According to DFT (r2SCAN), CuIn3Ga3Ge2 (P-62m) has an orbital-resolved DOS at E_F for Ge 4p (eV⁻¹ per Ge atom) of 0.39.

According to DFT (r2SCAN), ordered In0.5Ga0.5P (Cmmm) (external pressure of 6 GPa) has a minimum optical phonon frequency ω_min at the Γ point (imaginary modes negative) of -31.54 cm^-1, a mean clamped-ion dielectric constant of 8.664 and an isotropically averaged refractive index n(λ → ∞) of 2.943.

According to DFT (r2SCAN), the (0 0 1) facet of Au2Cd3 (Cmcm) has a surface energy of 0.67 J/m².

At the HSE06 with spin–orbit coupling level, holes in the valence band of arsenopyrite-type RhP2 shows a Seebeck coefficient S at T = 600 K and doping concentration 1e+18 cm⁻³ of 619 uV/K, a Seebeck coefficient S at T = 600 K and doping concentration 1e+19 cm⁻³ of 423 uV/K, a Seebeck coefficient S at T = 600 K and doping concentration 1e+20 cm⁻³ of 233 uV/K and a Seebeck coefficient S at T = 600 K and doping concentration 1e+21 cm⁻³ of 85 uV/K.

According to DFT (r2SCAN), LaYFe2Ge4 (Pm) has an average atomic basin volume of lanthanum from Bader analysis of 21.9 Å3, an average atomic basin volume of yttrium from Bader analysis of 16.6 Å3, an average atomic basin volume of iron from Bader analysis of 14.0 Å3 and an average atomic basin volume of germanium from Bader analysis of 21.8 Å3.

According to DFT (r2SCAN), Y3Pd7Ge4 (C2/m) has an orbital-resolved DOS at E_F for Y 4d (eV⁻¹ per Y atom) of 0.63, an orbital-resolved DOS at E_F for Pd 4d (eV⁻¹ per Pd atom) of 0.29, an orbital-resolved DOS at E_F for Ge 4s (eV⁻¹ per Ge atom) of 0.035 and an orbital-resolved DOS at E_F for Ge 4p (eV⁻¹ per Ge atom) of 0.56.

At the r²SCAN+rVV10 with HSE06 band edges level, Tl(0001) on LaPO4(001) (monazite structure) shows an electron barrier height of 2.67 eV.

According to r²SCAN+rVV10 shifted to the HSE06 gap, Ba2SeCl2 (P-3m1) has a static refractive index n(0) of 1.91, a clamped-ion dielectric permittivity ε(∞) of 3.67, a refractive index at 589 nm of 1.97, a long-wavelength birefringence of 0.033, a birefringence Δn at 589 nm of 0.039 and an Abbe number of 22.

At the DFT (r2SCAN) level, non-crystalline Zn0.69Ga0.22In0.09Ox (remark: a learned potential made the glass) shows an ε(0) of 12.452.

According to hybrid DFT (HSE06), the (110) surface of Tb3Cu3Sb4 (I-43d) (ending in half a plane of TbCu over Sb, from the bulk band edges) (remark: 4f levels left out) has an E_vac − E_VBM of 3.92 eV.

At the HSE06 with spin–orbit coupling level, holes in the valence band of Ba3Sc2WO9 (P-3m1) shows a Seebeck coefficient S at T = 300 K and doping concentration 1e+18 cm⁻³ of 677 uV/K, a Seebeck coefficient S at T = 300 K and doping concentration 1e+19 cm⁻³ of 481 uV/K, a Seebeck coefficient S at T = 300 K and doping concentration 1e+20 cm⁻³ of 299 uV/K and a Seebeck coefficient S at T = 300 K and doping concentration 1e+21 cm⁻³ of 152 uV/K.

At the DFT (r2SCAN) level, SrLaAuZn (P4mm) shows an average atomic basin volume of strontium from Bader analysis of 21.3 Å3, an average atomic basin volume of lanthanum from Bader analysis of 23.9 Å3, an average atomic basin volume of gold from Bader analysis of 34.7 Å3 and an average atomic basin volume of zinc from Bader analysis of 31.1 Å3.

At the r²SCAN shifted to the HSE06 gap level, cubic Cu3N shows an optical absorption coefficient for vertical transitions at a wavelength of 589 nm of 15 per μm and a theoretical maximum power conversion efficiency of a 0.5 μm thick solar cell from direct absorption of 12.4 %.

According to DFT-PBEsol, ScBi3As4O16 (P2) has a ΔH_f of -1.57 eV atom⁻¹.

At the DFT (r2SCAN) level, VCoRuIr (Pmmm) (remark: metallic, and in good metals electrons carry most of the heat) shows a ratio of bulk to shear moduli (K/G) of 1.88, a longitudinal wave velocity of 5.96 km s⁻¹, a transverse elastic wave velocity v_t of 3.32 km s⁻¹, an average sound velocity of 3.70 km s⁻¹, a Debye temperature of 471 K and a minimum lattice thermal conductivity κ_min of 1.3 W/mK.

According to DFT (r2SCAN), TlAgTiF6 (P3) has a mean atomic volume of 16.2 Å³ per atom.